Calculated properties

Within r2SCAN+rVV10, melt-quenched amorphous Zr0.43Si0.29Y0.28O1.86 (remark: a learned potential made the glass) is found to have a mean Born charge (O) of -2.22 e, a mean Born charge (Si) of 3.44 e, a mean Born charge (Y) of 3.82 e and a mean Born charge (Zr) of 4.84 e.